Computed values

1. CaCdO₂ in R3̄m: PET-OMAD-S (machine-learned potential) S_298.15 97.36 J/(mol K)
2. Sc₂RuCo in P4/mmm: DFT-r2SCAN S_298.15 117.32 J/(mol K)
3. WC-type molybdenum mononitride (MoN) in P6̄m2: DFT-r2SCAN S_298.15 38.68 J/(mol K)
4. SnSi₃ in P3̄m1: DFT-PBEsol S_298.15 103.92 J/(mol K)
5. CaHfN₂ in R3̄m: PET-OMAD-S (machine-learned potential) S_298.15 78.72 J/(mol K)
6. Ga₂NAs in R3m: DFT-r2SCAN S_298.15 104.44 J/(mol K)
7. WMoRh₂ in P4/mmm: DFT-r2SCAN S_298.15 130.80 J/(mol K)
8. CaMgSi in P4/nmm: DFT-r2SCAN S_298.15 83.46 J/(mol K)
9. CaSnSe₂ in R3̄m: PET-OMAD-S (machine-learned potential) S_298.15 168.12 J/(mol K)
10. BVO₄ in I4₁/amd: PET-OMAD-S (machine-learned potential) S_298.15 61.92 J/(mol K)
11. Ca2MgNSb in P4/mmm: DFT-PBEsol S_298.15 143.30 J/(mol K)
12. Fe₃TiSi₂ in P3̄m1: DFT-r2SCAN (remark: doubtful: differences from other cells or methods may come from unequal k-meshes, smearings or other settings) S_298.15 109.92 J/(mol K)
13. alpha-cristobalite SiO2 in P41212: DFT-PBEsol S_298.15 47.61 J/(mol K); vs expt.: standard entropy = 42.7 J/(mol K) (α-cristobalite, 298.15 K)
14. vanadium diboride (VB₂) in R3̄m: DFT-r2SCAN S_298.15 34.74 J/(mol K); vs expt.: VB2 (P6/mmm): standard entropy = 30.12 J/(mol K) (298.15 K)
15. CaZrN₂ in R3̄m: DFT-r2SCAN S_298.15 72.64 J/(mol K)
16. WNi₂ in P6/mmm: DFT-r2SCAN S_298.15 91.65 J/(mol K)
17. CaMg2Sb2 in P-3m1: DFT-PBEsol S_298.15 179.40 J/(mol K)
18. hcp copper (Cu): DFT-r2SCAN S_298.15 32.08 J/(mol K); vs expt.: Cu (fcc, Fm-3m): standard entropy = 33.1 J/(mol K) (298 K)